First-principles data

InMnNi₂ in Fm3̄m, no. 225
functional: DFT-r2SCAN
nickel phonon band centre: 166 cm⁻¹
manganese phonon band centre: 185 cm⁻¹
indium phonon band centre: 145 cm⁻¹

sodium amidoborane in Pbca, no. 61
functional: r²SCAN+rVV10
sodium phonon band centre: 161 cm⁻¹
boron phonon band centre: 643 cm⁻¹
nitrogen phonon band centre: 533 cm⁻¹
hydrogen phonon band centre: 1476 cm⁻¹

BDyPt₃ in P4mm, no. 99
functional: DFT-r2SCAN
dysprosium phonon band centre: 95 cm⁻¹
platinum phonon band centre: 117 cm⁻¹
boron phonon band centre: 478 cm⁻¹

Cu₂HgSeSiTe₃ in Cm, no. 8
functional: r²SCAN+rVV10
copper phonon band centre: 124 cm⁻¹
mercury phonon band centre: 60 cm⁻¹
silicon phonon band centre: 318 cm⁻¹
tellurium phonon band centre: 119 cm⁻¹
selenium phonon band centre: 151 cm⁻¹